Calculated properties

crystal; symmetry; case; theory; remark; result
MgHf6B8C3; P-3m1; -; r²SCAN+rVV10; -; magnetization M 0.00 Bohr magnetons per atom
ZrTaSe4; C2/m; -; LDA; -; density of electronic states g(E) within roughly 0.2 eV on either side of the Fermi level 0.387 states/eV per atom
SrCa5Mg6; Cmmm; -; r2SCAN; -; "real part of the dielectric constant at a wavelength of 633 nm -5.7; ε2 at 633 nm 9.6"
CuSc5Se8; F-43m; at 300 K; r2SCAN; -; "ω at 50% κph accumulation (100 nm grains) 45 1/cm; ω at 90% κph accumulation (100 nm grains) 125 1/cm"
Nb2Pt3; I4/mmm; -; r2SCAN; -; min. optical phonon freq. at Γ (imag. as negative) 68.92 1/cm
Y2OS2; P2_1/c; Y interstitial (Y_i); r²SCAN with HSE06 band edges; further charges may be stable; "number of singly occupied orbitals in the +3 charge state 0.00; number of singly occupied orbitals in the +2 charge state 1"
CaLaCo; P-3m1; -; r2SCAN; -; "EFG Vzz (Co) 4.98 ×10²¹ V/m²; cobalt electric field gradient (EFG) asymmetry parameter 0.00; abs(CQ) for Co 50.6 MHz; highest nuclear quadrupole resonance frequency of cobalt 10.8 MHz"
Bi8S3; R-3m; -; r²SCAN+rVV10; -; "optical absorption per unit volume of a small spherical particle in water between 400 and 700 nm 7.8 μm²/μm³; optical absorption per unit volume of a small spherical particle in water between 700 and 1350 nm 3.8 μm²/μm³"
Ta6WIr5; Cmmm; -; r²SCAN+SOC; -; density of electronic states g(E) within roughly 0.4 eV on either side of the Fermi level 0.852 states/eV per atom
Ti6C3ON2; C2/m; -; r2SCAN; -; "intensity reflection coefficient at 450 nm 31 %; intensity reflection coefficient at 550 nm 29 %; intensity reflection coefficient at 633 nm 36 %; intensity reflection coefficient at 650 nm 39 %"
ZnTa2O6; Pbcn; electrons; HSE06 + SOC; -; "maximum PF/τ at 300 K 7.3 ×10¹⁰ W/(m K² s); maximum PF/τ at 600 K 17 ×10¹⁰ W/(m K² s); maximum PF/τ at 900 K 26 ×10¹⁰ W/(m K² s)"
LiIBr2; P63/mmc; -1% uniaxial strain along [1-100]; PBEsol; doubtful; "⟨ε∞⟩ 5.152; directionally averaged long-wavelength refractive index 2.270"
YRhPO; P4/nmm; -; r2SCAN; -; "Y 4d PDOS per atom integrated over occupied states 1.4; band center ε_4d − EF of occupied Y states -4.88 eV; Rh 4d PDOS per atom integrated over occupied states 8.1; band center ε_4d − EF of occupied Rh states -3.97 eV; P 3p PDOS per atom integrated over occupied states 3.5; band center ε_3p − EF of occupied P states -4.83 eV"
ordered Ge0.125Si0.875; Cm; -1.6% biaxial strain in the (001) plane; PET-OMAD-S (machine-learned potential); -; "E(ε) − E(0) 5.025 meV atom⁻¹; ⟨σ∥⟩ (tension positive) -2.545 GPa"
BaSnSb2; I4/mcm; -; r²SCAN+rVV10; -; "mean Bader basin volume V_Bader of Ba 27.7 Å³; mean Bader basin volume V_Bader of Sn 27.3 Å³; mean Bader basin volume V_Bader of Sb 39.4 Å³"
NiAl; P2_13; -; r2SCAN; -; "λ_dip (reflectance) 620 nm; reflectance at the dip 41 %"
Cu2Al2SeS3; C2; Se-on-S antisite (Se_S), site 4c at 0.25 0.27 0.74, in the growth that favours it most; r²SCAN with HSE06 band edges; -; "formation energy in the 0 charge state with the Fermi level at the valence band maximum 0.02 eV; formation energy in the -1 charge state with the Fermi level at the valence band maximum 3.53 eV; formation energy in the -2 charge state with the Fermi level at the valence band maximum 6.70 eV"
InP0.875Sb0.125/Zn0.4375Mg0.5625Se on InP(110); -; -; HSE06 + SOC; -; "hole barrier from InP0.875Sb0.125 into Zn0.4375Mg0.5625Se 1.30 eV; calculated band gap of InP0.875Sb0.125 0.959 eV; calculated band gap of Zn0.4375Mg0.5625Se 2.79 eV"
Y2MnIr4Ga3; P-4m2; -; r2SCAN; -; "logarithmic derivative of the magnetic moment with respect to volume 0.53; bulk modulus of elasticity 150 GPa"
Nb5Se2; I4/mmm; -; r²SCAN+rVV10; -; calculated bandgap 0.00 eV
Ga3PAsSb; P3m1; -; PET-MAD-S 1.6 (machine-learned potential); -; "modulus of rigidity (Hill average) 38.45 GPa; Hill Young's modulus EH 95.52 GPa; elastic modulus C11 116.8 GPa; elastic modulus C12 35.60 GPa; elastic modulus C13 29.84 GPa; elastic modulus C33 132.1 GPa"
Zr2Cu3AuAl2; P3m1; -; r2SCAN; -; average interband contribution to Im(ε) in the 800–2500 nm range 21
Mg3Ag7Ga2; I4/mmm; -; r2SCAN; -; "EFG Vzz (Ga) 2.11 ×10²¹ V/m²; gallium electric field gradient (EFG) asymmetry parameter 0.00; abs(CQ) for Ga 8.72 MHz; highest nuclear quadrupole resonance frequency of gallium 4.36 MHz"
C14H15BrClN3O3; P-1; -; r²SCAN+rVV10; -; "EFG Vzz (Br) 75.6 ×10²¹ V/m²; bromine electric field gradient (EFG) asymmetry parameter 0.20; abs(CQ) for Br 564 MHz; highest nuclear quadrupole resonance frequency of bromine 284 MHz; EFG Vzz (Cl) 36.4 ×10²¹ V/m²; chlorine electric field gradient (EFG) asymmetry parameter 0.17"